Simulation summary

spinel CdSc2S4, temperature: 600 K / DFT-r2SCAN / frequency ω at which the normalized cumulative κ_L reaches 50%: 42 1/cm / frequency ω at which the normalized cumulative κ_L reaches 90%: 144 1/cm
Hg3ZnSe2Te2 (space group R3m) / Stillinger-Weber (force field) / C44: 16.87 GPa / ν_VRH: 0.345 / longitudinal sound velocity v_l (polycrystalline): 3.045 km s⁻¹ / polycrystalline transverse sound velocity: 1.480 km s⁻¹ / Debye temperature from elastic wave velocities: 160.7 K
SrAgAlF6 (space group P-31c), conduction-band electrons / r2SCAN+SOC / Seebeck coefficient S at T = 600 K and doping concentration 1e+18 cm⁻³: -516 uV/K / Seebeck coefficient S at T = 600 K and doping concentration 1e+19 cm⁻³: -319 uV/K / Seebeck coefficient S at T = 600 K and doping concentration 1e+20 cm⁻³: -143 uV/K
NiAl2GeO6 (space group R3) / r2SCAN+U / phonon free energy at 50 K: 84 meV per atom / phonon free energy at 100 K: 83 meV per atom / phonon free energy at 200 K: 79 meV per atom / phonon free energy at 298 K: 69 meV per atom / phonon free energy at 600 K: 6 meV per atom / phonon free energy at 1000 K: -132 meV per atom